DFT results

## O6Ra2ReSm (#225)
r2SCAN results
formation energy relative to the convex hull: 0.0 meV/atom
DOS at EF: 0.43 per eV per atom
Sommerfeld constant without mass enhancement: 10.1 mJ/(mol K²)
volumetric mass density: 9.37 g/cc
net magnetic moment excluding 4f moments: 0.00 μB per formula unit
formation energy E_f calculated with spin–orbit coupling (SOC): -2.791 eV/atom

## TiNb3In (C2/m)
r2SCAN results
formation energy relative to the convex hull: 85 meV/atom
cohesive energy: 5.31 eV/atom
DOS at EF: 0.81 per eV per atom
Sommerfeld constant without mass enhancement: 9.50 mJ/(mol K²)
volumetric mass density: 7.93 g/cc